1. rhombohedral SrCs$_4$I$_6$ (R-3c): r2SCAN+rVV10 vibrational entropy (50 K) 189 J/(mol K), vibrational entropy (100 K) 353 J/(mol K), vibrational entropy (200 K) 536 J/(mol K), vibrational entropy (298 K) 645 J/(mol K), vibrational entropy (600 K) 835 J/(mol K), vibrational entropy (1000 K) 975 J/(mol K)
2. hexagonal ZrNi$_2$Sb (P6$_3$/mmc): r2SCAN vibrational entropy (50 K) 12.0 J/(mol K), vibrational entropy (100 K) 45.2 J/(mol K), vibrational entropy (200 K) 100.4 J/(mol K), vibrational entropy (298 K) 137.2 J/(mol K), vibrational entropy (600 K) 205.2 J/(mol K), vibrational entropy (1000 K) 255.6 J/(mol K)
3. cubic Al$_3$Ta$_3$C (Fd-3m): r2SCAN vibrational entropy (50 K) 11.9 J/(mol K), vibrational entropy (100 K) 48.3 J/(mol K), vibrational entropy (200 K) 117.6 J/(mol K), vibrational entropy (298 K) 172.2 J/(mol K), vibrational entropy (600 K) 282.1 J/(mol K), vibrational entropy (1000 K) 368.9 J/(mol K)
4. monoclinic VNaCs$_2$F$_6$ (C2/m): r2SCAN+U vibrational entropy (50 K) 41 J/(mol K), vibrational entropy (100 K) 112 J/(mol K), vibrational entropy (200 K) 228 J/(mol K), vibrational entropy (298 K) 313 J/(mol K), vibrational entropy (600 K) 476 J/(mol K), vibrational entropy (1000 K) 601 J/(mol K)
5. tetragonal ZnCdSe$_2$ (P-4m2): r2SCAN+rVV10 vibrational entropy (50 K) 26.4 J/(mol K), vibrational entropy (100 K) 64.0 J/(mol K), vibrational entropy (200 K) 120.8 J/(mol K), vibrational entropy (298 K) 158.0 J/(mol K), vibrational entropy (600 K) 226.4 J/(mol K), vibrational entropy (1000 K) 276.8 J/(mol K)
6. monoclinic CuNa$_2$SbS$_3$ (P2$_1$/c): r2SCAN vibrational entropy (50 K) 32.9 J/(mol K), vibrational entropy (100 K) 92.4 J/(mol K), vibrational entropy (200 K) 185.5 J/(mol K), vibrational entropy (298 K) 248.5 J/(mol K), vibrational entropy (600 K) 366.1 J/(mol K), vibrational entropy (1000 K) 454.3 J/(mol K)
7. monoclinic HfMgBi$_2$O$_6$ (P2$_1$/c): r2SCAN vibrational entropy (50 K) 28 J/(mol K), vibrational entropy (100 K) 78 J/(mol K), vibrational entropy (200 K) 173 J/(mol K), vibrational entropy (298 K) 249 J/(mol K), vibrational entropy (600 K) 406 J/(mol K), vibrational entropy (1000 K) 529 J/(mol K)
8. zinc-blende beryllium telluride (BeTe): r2SCAN vibrational entropy (50 K) 6.0 J/(mol K), vibrational entropy (100 K) 17.8 J/(mol K), vibrational entropy (200 K) 37.4 J/(mol K), vibrational entropy (298 K) 52.6 J/(mol K), vibrational entropy (600 K) 84.0 J/(mol K), vibrational entropy (1000 K) 108.6 J/(mol K)
9. monoclinic CuGdS$_2$ (P2$_1$/c): r2SCAN vibrational entropy (50 K) 15.2 J/(mol K), vibrational entropy (100 K) 46.0 J/(mol K), vibrational entropy (200 K) 97.6 J/(mol K), vibrational entropy (298 K) 133.2 J/(mol K), vibrational entropy (600 K) 200.4 J/(mol K), vibrational entropy (1000 K) 250.8 J/(mol K)
10. tetragonal HfRb$_2$BrCl$_5$ (I4mm): r2SCAN+rVV10 vibrational entropy (50 K) 83.7 J/(mol K), vibrational entropy (100 K) 180.0 J/(mol K), vibrational entropy (200 K) 309.6 J/(mol K), vibrational entropy (298 K) 393.3 J/(mol K), vibrational entropy (600 K) 546.3 J/(mol K), vibrational entropy (1000 K) 660.6 J/(mol K)
11. orthorhombic MgSr$_3$GeN$_4$ (Pnna): r2SCAN vibrational entropy (50 K) 17.1 J/(mol K), vibrational entropy (100 K) 60.3 J/(mol K), vibrational entropy (200 K) 143.1 J/(mol K), vibrational entropy (298 K) 210.6 J/(mol K), vibrational entropy (600 K) 350.1 J/(mol K), vibrational entropy (1000 K) 460.8 J/(mol K)
12. triclinic AgPdO$_5$P (P-1): r2SCAN vibrational entropy (50 K) 16.8 J/(mol K), vibrational entropy (100 K) 49.6 J/(mol K), vibrational entropy (200 K) 112.0 J/(mol K), vibrational entropy (298 K) 163.2 J/(mol K), vibrational entropy (600 K) 276.8 J/(mol K), vibrational entropy (1000 K) 372.0 J/(mol K)
13. Y3WO6(BO3) (P63): r2SCAN vibrational entropy (50 K) 14 J/(mol K), vibrational entropy (100 K) 62 J/(mol K), vibrational entropy (200 K) 165 J/(mol K), vibrational entropy (298 K) 255 J/(mol K), vibrational entropy (600 K) 455 J/(mol K), vibrational entropy (1000 K) 622 J/(mol K)
14. A-type samarium oxide (Sm2O3): r2SCAN vibrational entropy (50 K) 10.5 J/(mol K), vibrational entropy (100 K) 34.5 J/(mol K), vibrational entropy (200 K) 82.0 J/(mol K), vibrational entropy (298 K) 120.0 J/(mol K), vibrational entropy (600 K) 198.5 J/(mol K), vibrational entropy (1000 K) 260.0 J/(mol K); vs experiment: Sm2O3 (phase not stated): standard entropy 151 J/(mol K) (298 K)
15. infinite-layer CuCaO$_2$: r2SCAN vibrational entropy (50 K) 3.2 J/(mol K), vibrational entropy (100 K) 18.8 J/(mol K), vibrational entropy (200 K) 56.0 J/(mol K), vibrational entropy (298 K) 86.4 J/(mol K), vibrational entropy (600 K) 149.6 J/(mol K), vibrational entropy (1000 K) 198.8 J/(mol K)
16. hexagonal HfMn$_2$Ba$_3$O$_9$ (P6$_3$/mmc): r2SCAN+U vibrational entropy (50 K) 24 J/(mol K), vibrational entropy (100 K) 86 J/(mol K), vibrational entropy (200 K) 216 J/(mol K), vibrational entropy (298 K) 324 J/(mol K), vibrational entropy (600 K) 554 J/(mol K), vibrational entropy (1000 K) 738 J/(mol K)
17. tetragonal ZrHfC$_2$ (P4/mmm): r2SCAN vibrational entropy (50 K) 3.2 J/(mol K), vibrational entropy (100 K) 16.4 J/(mol K), vibrational entropy (200 K) 46.8 J/(mol K), vibrational entropy (298 K) 73.6 J/(mol K), vibrational entropy (600 K) 133.2 J/(mol K), vibrational entropy (1000 K) 181.6 J/(mol K)
18. monoclinic Gd$_2$SiO$_5$ (gadolinium oxyorthosilicate) (C2/c): r2SCAN vibrational entropy (50 K) 13.6 J/(mol K), vibrational entropy (100 K) 45.6 J/(mol K), vibrational entropy (200 K) 108.8 J/(mol K), vibrational entropy (298 K) 162.4 J/(mol K), vibrational entropy (600 K) 277.6 J/(mol K), vibrational entropy (1000 K) 373.6 J/(mol K)
19. orthorhombic IrHoGe$_2$ (Immm): r2SCAN vibrational entropy (50 K) 18.0 J/(mol K), vibrational entropy (100 K) 54.8 J/(mol K), vibrational entropy (200 K) 110.4 J/(mol K), vibrational entropy (298 K) 147.6 J/(mol K), vibrational entropy (600 K) 215.6 J/(mol K), vibrational entropy (1000 K) 266.0 J/(mol K)
20. orthorhombic ZnCu$_2$SiSe$_2$S$_2$ (Fmm2): r2SCAN vibrational entropy (50 K) 29.6 J/(mol K), vibrational entropy (100 K) 86.4 J/(mol K), vibrational entropy (200 K) 182.4 J/(mol K), vibrational entropy (298 K) 251.2 J/(mol K), vibrational entropy (600 K) 383.2 J/(mol K), vibrational entropy (1000 K) 483.2 J/(mol K)
21. Mg4Ir7As6 (Im-3m): r2SCAN vibrational entropy (50 K) 63 J/(mol K), vibrational entropy (100 K) 197 J/(mol K), vibrational entropy (200 K) 423 J/(mol K), vibrational entropy (298 K) 578 J/(mol K), vibrational entropy (600 K) 864 J/(mol K), vibrational entropy (1000 K) 1080 J/(mol K)
22. half-Heusler RuZrTe: r2SCAN vibrational entropy (50 K) 6.9 J/(mol K), vibrational entropy (100 K) 29.1 J/(mol K), vibrational entropy (200 K) 69.3 J/(mol K), vibrational entropy (298 K) 96.6 J/(mol K), vibrational entropy (600 K) 147.3 J/(mol K), vibrational entropy (1000 K) 185.1 J/(mol K)
23. KAl2(PO4)2F·4H2O (Pba2): r2SCAN+rVV10 vibrational entropy (50 K) 18 J/(mol K), vibrational entropy (100 K) 70 J/(mol K), vibrational entropy (200 K) 200 J/(mol K), vibrational entropy (298 K) 320 J/(mol K), vibrational entropy (600 K) 611 J/(mol K), vibrational entropy (1000 K) 876 J/(mol K)
24. cubic CrSbSe (P2$_1$3): r2SCAN vibrational entropy (50 K) 9.6 J/(mol K), vibrational entropy (100 K) 33.6 J/(mol K), vibrational entropy (200 K) 73.8 J/(mol K), vibrational entropy (298 K) 101.4 J/(mol K), vibrational entropy (600 K) 152.1 J/(mol K), vibrational entropy (1000 K) 189.9 J/(mol K)
25. monoclinic Sn$_2$Cr$_3$Se$_8$ (C2/m): r2SCAN vibrational entropy (50 K) 56 J/(mol K), vibrational entropy (100 K) 169 J/(mol K), vibrational entropy (200 K) 350 J/(mol K), vibrational entropy (298 K) 469 J/(mol K), vibrational entropy (600 K) 690 J/(mol K), vibrational entropy (1000 K) 854 J/(mol K)
26. orthorhombic Mo$_2$CaO$_4$ (Pmmn): r2SCAN+U vibrational entropy (50 K) 7.0 J/(mol K), vibrational entropy (100 K) 29.4 J/(mol K), vibrational entropy (200 K) 84.0 J/(mol K), vibrational entropy (298 K) 133.0 J/(mol K), vibrational entropy (600 K) 239.4 J/(mol K), vibrational entropy (1000 K) 324.8 J/(mol K)
27. orthorhombic ReNaKH$_9$ (Pnma): r2SCAN vibrational entropy (50 K) 22 J/(mol K), vibrational entropy (100 K) 60 J/(mol K), vibrational entropy (200 K) 119 J/(mol K), vibrational entropy (298 K) 166 J/(mol K), vibrational entropy (600 K) 281 J/(mol K), vibrational entropy (1000 K) 396 J/(mol K)
28. ScNiSn (Pnma): r2SCAN vibrational entropy (50 K) 10.8 J/(mol K), vibrational entropy (100 K) 35.1 J/(mol K), vibrational entropy (200 K) 75.9 J/(mol K), vibrational entropy (298 K) 103.2 J/(mol K), vibrational entropy (600 K) 153.9 J/(mol K), vibrational entropy (1000 K) 192.0 J/(mol K)
29. α-N (Pa-3): r2SCAN+rVV10 vibrational entropy (50 K) 1.56 k_B per atom, vibrational entropy (100 K) 3.05 k_B per atom, vibrational entropy (200 K) 4.73 k_B per atom, vibrational entropy (298 K) 5.71 k_B per atom, vibrational entropy (600 K) 7.47 k_B per atom, vibrational entropy (1000 K) 8.80 k_B per atom
30. monoclinic CuNbP$_2$O$_8$ (P2$_1$/m): r2SCAN vibrational entropy (50 K) 17 J/(mol K), vibrational entropy (100 K) 55 J/(mol K), vibrational entropy (200 K) 137 J/(mol K), vibrational entropy (298 K) 206 J/(mol K), vibrational entropy (600 K) 368 J/(mol K), vibrational entropy (1000 K) 508 J/(mol K)
31. trigonal GaBiTeO$_6$ (P312): r2SCAN vibrational entropy (50 K) 16.2 J/(mol K), vibrational entropy (100 K) 50.4 J/(mol K), vibrational entropy (200 K) 119.7 J/(mol K), vibrational entropy (298 K) 180.9 J/(mol K), vibrational entropy (600 K) 315.0 J/(mol K), vibrational entropy (1000 K) 423.9 J/(mol K)
32. cubic Zn$_4$P$_6$N$_{12}$S (I-43m): r2SCAN vibrational entropy (50 K) 12 J/(mol K), vibrational entropy (100 K) 62 J/(mol K), vibrational entropy (200 K) 186 J/(mol K), vibrational entropy (298 K) 304 J/(mol K), vibrational entropy (600 K) 596 J/(mol K), vibrational entropy (1000 K) 858 J/(mol K)